## CrRh4RuAl2 (space group P4/mmm)
DFT (PBEsol) results
volume of the unit cell (Z = 1): 106.7 Å³
volume per atom: 13.34 Å³

## Ta3Hf3C2N (space group P3)
DFT (r2SCAN) results
volume of the unit cell (Z = 1): 131.6 Å³

## ScSO (space group Cmce)
r²SCAN+rVV10 results
volume of the unit cell (Z = 8): 334.5 Å³

## CsAuS (space group Cmcm)
vdW-DF-cx results
volume of the unit cell (12 atoms): 386.4 Å³

## Ba3Ho4O9 (space group R-3c)
DFT (r2SCAN) results
volume of the unit cell (hexagonal axes, 96 atoms): 1605 Å³

## In3Al2P2As3 (space group Imm2)
DFT (PBEsol) results
volume of the unit cell: 497.3 Å³
number of formula units Z: 2

## GeSi3 (space group R-3)
DFT (r2SCAN) results
volume of the unit cell (hexagonal axes): 455.0 Å³
number of formula units Z: 6

## WSeS (space group Pm)
r²SCAN+rVV10 results
volume of the unit cell (12 atoms): 237.1 Å³

## Y2IrI2 (space group P6_3/mmc)
r²SCAN+rVV10 results
volume of the unit cell (10 atoms): 310.4 Å³

## KCo2O4H (space group P-3m1)
DFT (r2SCAN) results
volume of the unit cell: 74.00 Å³
number of atoms in the cell: 8

## InAl5AsSb5 (space group P3m1)
OFR2 results
volume of the unit cell (12 atoms): 346.8 Å³

## AgGaS2 (space group R-3m)
hybrid DFT (HSE06) results
volume of the unit cell (hexagonal axes, 12 atoms): 246.8 Å³